Simulation summary

PBEsol+DMFT run on Nb2PtAl3 in Cmmm finished: electronic heat capacity coefficient = 4.680 mJ/(mol K²)
PBEsol+DMFT run on CoPdNi2 in P4/mmm finished: electronic heat capacity coefficient = 111.08 mJ/(mol K²)
PBEsol+DMFT run on CaPdNiP2 in I-4m2, (100) surface, 4.0 Å film finished: electronic heat capacity coefficient = 4.230 mJ/(mol K²)
PBEsol+DMFT run on V6C3N in R3, fixed Ta6C3N cell finished: electronic heat capacity coefficient = 41.14 mJ/(mol K²)
PBEsol+DMFT run on VTaC2 in R-3m, on the lattice of HfTaC2 finished: electronic heat capacity coefficient = 6.136 mJ/(mol K²)
PBEsol+DMFT run on BaPd2Sn2 in P-1 finished: electronic heat capacity coefficient = 5.980 mJ/(mol K²)
PBEsol+DMFT run on MgMoAu2 in P4/mmm finished: electronic heat capacity coefficient = 5.556 mJ/(mol K²)
PBEsol+DMFT run on VAu4 in I4/mmm finished: electronic heat capacity coefficient = 19.365 mJ/(mol K²)
PBEsol+DMFT run on NbRu2Zn in Immm finished: electronic heat capacity coefficient = 9.544 mJ/(mol K²)
PBEsol+DMFT run on Ti2VZn in P4/mmm finished: electronic heat capacity coefficient = 18.588 mJ/(mol K²)
PBEsol+DMFT run on RhZn2Ga in P63/mmc, (0001) surface, 4.0 Å film finished: electronic heat capacity coefficient = 4.332 mJ/(mol K²)
PBEsol+DMFT run on LaNiGa3 in I4mm, uniaxial [001] strain of +0.75% finished: electronic heat capacity coefficient = 5.750 mJ/(mol K²)
PBEsol+DMFT run on Ti2Si in I4/mcm finished: electronic heat capacity coefficient = 4.059 mJ/(mol K²)
PBEsol+DMFT run on Co3Si in Fm-3m finished: electronic heat capacity coefficient = 88.52 mJ/(mol K²)
PBEsol+DMFT run on Ta2RuCo3 in R-3m finished: electronic heat capacity coefficient = 28.434 mJ/(mol K²)
PBEsol+DMFT run on CoRuPt2Ni3 in Imm2 finished: electronic heat capacity coefficient = 67.865 mJ/(mol K²)
PBEsol+DMFT run on Y4NbN5 in I4 finished: electronic heat capacity coefficient = 6.84 mJ/(mol K²)
PBEsol+DMFT run on WCo4Cu in F-43m finished: electronic heat capacity coefficient = 18.342 mJ/(mol K²)
PBEsol+DMFT run on Hf2TiSi6 in C222 finished: electronic heat capacity coefficient = 8.307 mJ/(mol K²)
PBEsol+DMFT run on HoFe3Au2 in P6/mmm, fixed HoFe3Cu2 cell finished: electronic heat capacity coefficient = 78.84 mJ/(mol K²)
PBEsol+DMFT run on PdNi2InSb in P3m1, pressurized to 7.5 GPa finished: electronic heat capacity coefficient = 7.170 mJ/(mol K²)
PBEsol+DMFT run on Ti4MoSi3 in Cmmm finished: electronic heat capacity coefficient = 21.592 mJ/(mol K²)
PBEsol+DMFT run on ZrTiZn4 in F-43m, +1.5% (001) biaxial strain finished: electronic heat capacity coefficient = 38.652 mJ/(mol K²)
PBEsol+DMFT run on YCo2P2 in I4/mmm, -2.4% biaxial strain in the (100) plane finished: electronic heat capacity coefficient = 25.505 mJ/(mol K²)
PBEsol+DMFT run on Y2Fe3CoGe4 in C222 finished: electronic heat capacity coefficient = 27.68 mJ/(mol K²)
PBEsol+DMFT run on Y3Ni2Ag3 in P-62m finished: electronic heat capacity coefficient = 13.928 mJ/(mol K²)
PBEsol+DMFT run on TiS in P-6m2 finished: electronic heat capacity coefficient = 0.848 mJ/(mol K²)
PBEsol+DMFT run on Fe5Si in P-62m finished: electronic heat capacity coefficient = 56.136 mJ/(mol K²)
PBEsol+DMFT run on CaFeC, (100) film, about 12 Å thick (on the ordered crystal's own axes), with Y for the outermost Ca finished: electronic heat capacity coefficient = 7.479 mJ/(mol K²)
PBEsol+DMFT run on NiSn2 in Fm-3m finished: electronic heat capacity coefficient = 3.183 mJ/(mol K²)
PBEsol+DMFT run on MnGe2 in I4/mcm finished: electronic heat capacity coefficient = 29.802 mJ/(mol K²)
PBEsol+DMFT run on Gd2NiAl4Si2 in I4/mmm finished: electronic heat capacity coefficient = 6.660 mJ/(mol K²)